Calculated properties

Task: estimate the DFT (r2SCAN) result for GdMg2 (space group P63/mmc).
Answer: cell volume 319.1 Å³ and number of atoms in the cell 12

Q: What does PET-OMAD-S (machine-learned potential) give for defect chalcopyrite ZnAl2Se4?
A: The cell volume (14 atoms) is 329.5 Å³.

Task: estimate the hybrid DFT (HSE06) result for KRbMg3GeP4 (space group #3).
Answer: cell volume (10 atoms) 254.4 Å³

Q: What does DFT (PBEsol) give for YLuO3 (space group #148)?
A: The cell volume (hexagonal axes, Z = 6) is 415.3 Å³ and the volume per atom is 13.84 Å³.

Task: estimate the PET-OMAD-S (machine-learned potential) result for Sc2Pt3Si2 (space group #55).
Answer: cell volume 220.6 Å³ and number of atoms in the cell 14

Q: What does r²SCANh give for TiGeO4 (space group #65)?
A: The cell volume (Z = 2) is 117.4 Å³.

Q: What does revTPSS give for MgTlO6Br (space group P312)?
A: The cell volume is 106.2 Å³ and the number of formula units Z is 1.

Task: estimate the r²SCAN+rVV10 result for Li2TaNbO6 (space group #5).
Answer: cell volume 234.6 Å³, number of atoms in the cell 20 and volume per atom 11.73 Å³

Q: What does DFT (PBEsol) give for YAgMgS3 (space group P3m1)?
A: The cell volume (12 atoms) is 268.4 Å³.

Q: What does TM give for Mg2NiZn3 (space group #166)?
A: The cell volume (hexagonal axes) is 264.8 Å³ and the number of atoms in the cell is 18.

Q: What does r²SCAN+D4 give for As3PTeS4 (space group P21/m)?
A: The cell volume (18 atoms) is 491.8 Å³.

Q: What does rVV10 give for Cd2Ga2S5 (space group #164)?
A: The cell volume (Z = 1) is 199.6 Å³.

Task: estimate the r²SCAN+rVV10 result for C24H24N10O8Zn (space group #2).
Answer: cell volume (67 atoms) 635.2 Å³ and volume per atom 9.480 Å³

Task: estimate the MACE-MPA-0 (machine-learned potential) result for KBiO3 (space group #148).
Answer: cell volume (hexagonal axes) 542.4 Å³, number of formula units Z 6 and volume per atom 18.08 Å³

Q: What does DFT (PBEsol) give for Pd4CuIn (space group C2/m)?
A: The cell volume (12 atoms) is 177.8 Å³.

Task: estimate the AM05 result for δ-TaN (space group Fm-3m).
Answer: cell volume 83.36 Å³, number of atoms in the cell 8 and volume per atom 10.42 Å³

Task: estimate the DFT (r2SCAN) result for Y2PoO2 (space group I4/mmm).
Answer: cell volume 198.5 Å³ and number of atoms in the cell 10

Task: estimate the DFT (r2SCAN) result for HoRu3B2 (space group #191).
Answer: cell volume (Z = 1) 77.82 Å³

Q: What does r²SCAN+rVV10 give for Ag2HgSiSeS3 (space group Cm)?
A: The cell volume is 362.2 Å³ and the number of atoms in the cell is 16.

Task: estimate the hybrid DFT (HSE06) result for CuBe2BS4 (space group #121).
Answer: cell volume 227.7 Å³ and number of atoms in the cell 16

Q: What does PBE+D3(BJ) give for In3GaTeSe3 (space group #156)?
A: The cell volume (16 atoms) is 470.3 Å³ and the volume per atom is 29.39 Å³.

Q: What does DFT (PBEsol) give for CsRb2LaI6 (space group #146)?
A: The cell volume (hexagonal axes, 30 atoms) is 1622 Å³.

Q: What does DFT (r2SCAN) give for BaLa2Al2Si2 (space group #71)?
A: The cell volume is 387.2 Å³, the number of formula units Z is 2 and the volume per atom is 27.66 Å³.

Task: estimate the r²SCAN+U result for CsNiPdF6 (space group #5).
Answer: cell volume (18 atoms) 330.1 Å³

Q: What does PBE+D3(BJ) give for TaS2 (space group #166)?
A: The cell volume (hexagonal axes, 18 atoms) is 337.7 Å³.

Task: estimate the DFT (PBEsol) result for Mg2CuGaSe4 (space group Ama2).
Answer: cell volume 760.5 Å³, number of formula units Z 4 and volume per atom 23.77 Å³

Task: estimate the hybrid DFT (HSE06) result for Cs3La3Te5S (space group #8).
Answer: cell volume (Z = 2) 1005 Å³

Task: estimate the DFT (PBEsol) result for CoCu3Ni4 (space group #123).
Answer: cell volume (8 atoms) 85.36 Å³

Task: estimate the GFN1-xTB (tight binding) result for Co2Si (space group P63/mmc).
Answer: cell volume (Z = 2) 65.47 Å³

Task: estimate the DFT (PBE) result for GeTi2C2Sn (space group #156).
Answer: cell volume (6 atoms) 102.8 Å³

Q: What does WC give for BaCaSb (space group #129)?
A: The cell volume is 213.9 Å³ and the number of formula units Z is 2.

Task: estimate the DFT (r2SCAN) result for SrRh2P4 (space group #139).
Answer: cell volume 257.7 Å³, number of formula units Z 2 and volume per atom 18.41 Å³